Q: What does DFT (PBEsol) give for monoclinic Sn$_{3}$Ba$_{2}$O$_{8}$ (C2/m, No. 12)?
A: The conventional cell volume (26 atoms) is 418.8 Å³.

Q: What does DFT (PBEsol) give for monoclinic Ga$_{5}$AlIn$_{2}$P$_{6}$Sb$_{2}$ (Pm, No. 6)?
A: The conventional cell volume is 376.4 Å³, the number of formula units Z is 1 and the volume per atom is 23.52 Å³.

Task: estimate the r2SCAN+rVV10 result for trigonal selenium (P3$_{1}$21, No. 152).
Answer: volume of the conventional unit cell (3 atoms) 80.52 Å³

Task: estimate the MACE-MPA-0 (machine-learned potential) result for tetragonal LaAlO$_{3}$ (lanthanum aluminate) (I4/mcm, No. 140).
Answer: cell volume (20 atoms) 223.2 Å³

Q: What does r2SCAN-L give for rhombohedral MgSrNH (R3m, No. 160)?
A: The volume of the conventional unit cell (hexagonal axes, 12 atoms) is 181.3 Å³ and the volume per atom is 15.11 Å³.

Q: What does DFT (r2SCAN) give for rhombohedral Y$_{2}$SiSe (R$\bar{3}$m, No. 166)?
A: The cell volume (hexagonal axes, Z = 3) is 298.9 Å³.

Task: estimate the rev-vdW-DF2 result for trigonal TiSeTe (P3m1, No. 156).
Answer: volume of the conventional unit cell 74.93 Å³ and number of atoms in the cell 3

Task: estimate the DFT (r2SCAN) result for tetragonal In$_{2}$Pd$_{2}$Y (P4/nmm, No. 129).
Answer: volume of the conventional unit cell 213.6 Å³, number of formula units Z 2 and volume per atom 21.36 Å³

Q: What does PET-OMat-S+D3(BJ) (machine-learned potential) give for tetragonal ZnMg$_{2}$S$_{2}$Se (I4mm, No. 107)?
A: The cell volume V is 212.6 Å³, the number of formula units Z is 2 and the volume per atom is 17.72 Å³.

Task: estimate the DFT (r2SCAN) result for orthorhombic NbTi$_{3}$C$_{3}$ (Cmcm, No. 63).
Answer: volume of the conventional unit cell (28 atoms) 326.8 Å³

Task: estimate the SevenNet-0 (machine-learned potential) result for orthorhombic SnGeSi$_{2}$O$_{8}$ (Pmmm, No. 47).
Answer: unit cell volume (12 atoms) 115.7 Å³

Task: estimate the DFT (r2SCAN) result for PbBi6O8(SO4)3 (P-1).
Answer: unit cell volume 784.8 Å³ and number of atoms in the cell 60

Q: What does LDA+U give for cubic VRbBr$_{6}$ (F$\bar{4}$3m, No. 216)?
A: The cell volume is 960.2 Å³ and the number of formula units Z is 4.

Task: estimate the DFT (PBEsol) result for monoclinic Ca$_{4}$AsP$_{7}$ (Cm, No. 8).
Answer: unit cell volume 473.5 Å³ and number of formula units Z 2

Task: estimate the DFT (r2SCAN) result for trigonal In$_{2}$AgKO$_{4}$ (P$\bar{3}$m1, No. 164).
Answer: unit cell volume (8 atoms) 117.0 Å³ and volume per atom 14.62 Å³

Task: estimate the DFT (r2SCAN) result for MgZrMo (P4/nmm).
Answer: cell volume (6 atoms) 121.6 Å³

Q: What does MACE-MPA-0 (machine-learned potential) give for orthorhombic Ni$_{2}$PtCo$_{3}$Mn$_{2}$ (Pmm2, No. 25)?
A: The unit-cell volume is 97.56 Å³, the number of formula units Z is 1 and the volume per atom is 12.19 Å³.

Q: What does DFT (r2SCAN) give for cubic Zn$_{4}$MnZr (F$\bar{4}$3m, No. 216)?
A: The volume of the unit cell is 362.4 Å³ and the number of atoms in the cell is 24.

Task: estimate the r2SCAN+D3(BJ) result for VB2F8 (C2/m).
Answer: conventional cell volume 260.6 Å³ and number of formula units Z 2

Task: estimate the DFT (r2SCAN) result for orthorhombic Ru$_{6}$W (Immm, No. 71).
Answer: cell volume V (Z = 2) 197.2 Å³ and volume per atom 14.09 Å³

Q: What does DFT (PBEsol) give for antiperovskite tetracobalt nitride?
A: The unit cell volume is 49.40 Å³ and the number of atoms in the cell is 5.

Task: estimate the DFT (PBEsol) result for triclinic Cu$_{2}$Mg$_{2}$Ca (P$\bar{1}$, No. 2).
Answer: unit-cell volume (Z = 1) 104.2 Å³

Task: estimate the r2SCAN+rVV10 result for orthorhombic InBa$_{3}$P$_{3}$ (Cmce, No. 64).
Answer: volume of the unit cell (Z = 8) 1797 Å³

Q: What does PET-OMAD-S (machine-learned potential) give for rhombohedral Ta$_{2}$NbTi$_{2}$Si$_{5}$ (R3m, No. 160)?
A: The conventional cell volume (hexagonal axes, 30 atoms) is 489.2 Å³.

Task: estimate the MACE-MPA-0 (machine-learned potential) result for rhombohedral KCsCl$_{2}$ (R$\bar{3}$m, No. 166) (remark: doubtful: it relaxed to a cell whose proportions differ from the given one's by over 8%).
Answer: cell volume (hexagonal axes) 708.6 Å³ and number of formula units Z 3

Task: estimate the DFT (r2SCAN) result for monoclinic GaSc$_{6}$P$_{2}$Se$_{3}$ (C2/m, No. 12).
Answer: conventional cell volume (Z = 2) 480.2 Å³

Q: What does PBE+D3(BJ) give for trigonal MoNbS$_{3}$Se (P3m1, No. 156)?
A: The volume of the unit cell is 111.2 Å³ and the number of atoms in the cell is 6.

Q: What does DFT (PBEsol) give for monoclinic ZnAu$_{2}$MgBa (C2, No. 5)?
A: The cell volume is 694.5 Å³ and the number of atoms in the cell is 30.

Task: estimate the r2SCANh result for trigonal Ag$_{2}$HfP$_{2}$O$_{8}$ (P$\bar{3}$, No. 147).
Answer: volume of the unit cell (Z = 1) 183.6 Å³ and volume per atom 14.12 Å³

Q: What does DFT (r2SCAN) give for hexagonal CuNi$_{4}$Tb (P$\bar{6}$m2, No. 187)?
A: The unit cell volume (6 atoms) is 80.58 Å³.

Task: estimate the rMS-RPBEl result for tetragonal Ba$_{2}$P (I4/mmm, No. 139).
Answer: unit cell volume (Z = 4) 441.8 Å³ and volume per atom 36.82 Å³

Task: estimate the r2SCAN+rVV10 result for trigonal Nb$_{2}$InNaTe$_{4}$ (P$\bar{3}$m1, No. 164).
Answer: unit cell volume (8 atoms) 207.0 Å³